{"formula": "LaCo3Sn2", "sg": "P63/mmc", "xc": "r2SCAN", "total magnetic moment per formula unit [μB]": 0.00}
{"formula": "WMn₂Zn", "sg": "P4/mmm", "xc": "HSE12", "remark": "another spin order may be lower", "magnetic moment per formula unit [μB]": 5.77}
{"formula": "K₂VBr₄F₂", "sg": "I4/mmm", "xc": "r²SCAN+U+rVV10", "total magnetic moment per formula unit [μB]": 0.00}
{"formula": "Cs₂PbGe", "sg": "P-42c", "xc": "r²SCANh", "net magnetic moment [μB/formula unit]": 0.00}
{"formula": "BaLa₂Sb₂", "sg": "P4/mbm", "xc": "r2SCAN", "magnetic moment [μB per formula unit]": 0.00}
{"formula": "Ba₂CuPdO₄", "sg": "C2/m", "xc": "r2SCAN", "total magnetic moment [μB/formula unit]": 0.00}
{"formula": "Ti₂₉TaN₃₁", "sg": "P3m1", "xc": "r2SCAN", "remark": "the magnetic order is undecided", "total spin moment [μB/formula unit]": 0.21}
{"formula": "NaSc3O2N2", "sg": "R-3m", "xc": "r2SCAN", "total magnetic moment [μB per formula unit]": 0.00}
{"formula": "K₄MgH₆", "sg": "R-3c", "xc": "r²SCAN+rVV10", "total spin moment [μB per formula unit]": 0.00}
{"formula": "Li4Al3H13", "sg": "I-43m", "xc": "r2SCAN", "net magnetic moment [μB/formula unit]": 0.00}
{"formula": "Cs₄Rb₂MgV₂O₈Te", "sg": "P-3m1", "xc": "r2SCAN", "net moment per formula unit [μB]": 0.00}
{"formula": "Y₂Fe₁₄B", "sg": "P4₂/mnm", "xc": "r²SCAN+rVV10", "total spin moment [μB per formula unit]": 32.95}